First-principles data

DFT-r2SCAN run on WZn2CaN4 in Pmn2_1 (remark: signs depend on the cell's orientation) finished: ionic contribution to the Pockels coefficient r13 = -0.82 pm/V, ionic contribution to the Pockels coefficient r33 = 0.77 pm/V, ionic contribution to the Pockels coefficient r51 = -0.57 pm/V, ionic contribution to the Pockels coefficient r42 = -0.08 pm/V, ionic contribution to the Pockels coefficient r23 = 0.11 pm/V
r2SCAN and r2SCAN+rVV10 run on Ag2BaGeSeS3 in P1 (remark: signs depend on the cell's orientation) finished: ionic contribution to the Pockels coefficient r43 = -2.68 pm/V, ionic contribution to the Pockels coefficient r53 = -2.51 pm/V, ionic contribution to the Pockels coefficient r11 = 1.36 pm/V, ionic contribution to the Pockels coefficient r22 = 1.21 pm/V, ionic contribution to the Pockels coefficient r62 = -1.24 pm/V, ionic contribution to the Pockels coefficient r21 = -1.12 pm/V
r2SCAN and r2SCAN+rVV10 run on MgAg2SiSe4 in I-42m (remark: signs depend on the cell's orientation) finished: ionic contribution to the Pockels coefficient r41 = 0.82 pm/V, ionic contribution to the Pockels coefficient r63 = 0.29 pm/V
DFT-r2SCAN run on Al2CaSr5O8F2 in Fmm2 (remark: signs depend on the cell's orientation) finished: ionic contribution to the Pockels coefficient r42 = 0.67 pm/V, ionic contribution to the Pockels coefficient r23 = 0.26 pm/V, ionic contribution to the Pockels coefficient r51 = 0.15 pm/V, ionic contribution to the Pockels coefficient r33 = -0.02 pm/V, ionic contribution to the Pockels coefficient r13 = 0.04 pm/V
r2SCAN and r2SCAN+rVV10 run on Te2Se in R3m (remark: signs depend on the cell's orientation) finished: ionic contribution to the Pockels coefficient r22 = -9.50 pm/V, ionic contribution to the Pockels coefficient r33 = -3.51 pm/V, ionic contribution to the Pockels coefficient r51 = 3.39 pm/V, ionic contribution to the Pockels coefficient r13 = -0.48 pm/V
r2SCAN and r2SCAN+rVV10 run on NbCu3Te3Se in R3m (remark: signs depend on the cell's orientation) finished: ionic contribution to the Pockels coefficient r22 = 0.28 pm/V, ionic contribution to the Pockels coefficient r33 = -0.42 pm/V, ionic contribution to the Pockels coefficient r51 = 0.03 pm/V, ionic contribution to the Pockels coefficient r13 = 0.28 pm/V
DFT-r2SCAN run on Ti2CaBaN4 in P4mm (remark: signs depend on the cell's orientation) finished: ionic contribution to the Pockels coefficient r51 = -0.21 pm/V, ionic contribution to the Pockels coefficient r13 = 0.02 pm/V, ionic contribution to the Pockels coefficient r33 = 1.96 pm/V
r2SCAN and r2SCAN+rVV10 run on MoSe2 in P-6m2 (remark: signs depend on the cell's orientation) finished: ionic contribution to the Pockels coefficient r22 = 0.12 pm/V
DFT-r2SCAN run on YAB (yttrium aluminium borate) (remark: signs depend on the cell's orientation) finished: ionic contribution to the Pockels coefficient r11 = 0.68 pm/V, ionic contribution to the Pockels coefficient r41 = 0.12 pm/V
r2SCAN and r2SCAN+rVV10 run on LiC5H3O2N4·2H2O in P1 (remark: signs depend on the cell's orientation) finished: ionic contribution to the Pockels coefficient r11 = -1.04 pm/V, ionic contribution to the Pockels coefficient r43 = -0.70 pm/V, ionic contribution to the Pockels coefficient r22 = 0.84 pm/V, ionic contribution to the Pockels coefficient r62 = -0.31 pm/V, ionic contribution to the Pockels coefficient r41 = 0.31 pm/V, ionic contribution to the Pockels coefficient r32 = -0.23 pm/V
r2SCAN and r2SCAN+rVV10 run on Al2Se3 in Cc (remark: signs depend on the cell's orientation) finished: ionic contribution to the Pockels coefficient r33 = -0.96 pm/V, ionic contribution to the Pockels coefficient r21 = -0.18 pm/V, ionic contribution to the Pockels coefficient r62 = -0.11 pm/V, ionic contribution to the Pockels coefficient r23 = 0.69 pm/V, ionic contribution to the Pockels coefficient r11 = -0.13 pm/V, ionic contribution to the Pockels coefficient r42 = 0.22 pm/V
DFT-r2SCAN run on Sr4Zn3F14 in P-62m (remark: signs depend on the cell's orientation) finished: ionic contribution to the Pockels coefficient r11 = -0.45 pm/V